Computed values

formula; symmetry; method; result
orthorhombic LaHfGe; Fmmm; hybrid DFT (HSE06); "unit cell volume 609.6 Å³; number of formula units Z 8"
tetragonal MgCu2Zn4; I4/mmm; PET-OMat-S (machine-learned potential); "unit cell volume 207.1 Å³; number of formula units Z 2"
CaSb2; P21/m; r2SCAN-L; cell volume V (Z = 2) 175.9 Å³
monoclinic Rb2Cu2NpTe4; C2/m; r2SCAN+rVV10; "conventional cell volume 559.6 Å³; number of formula units Z 2"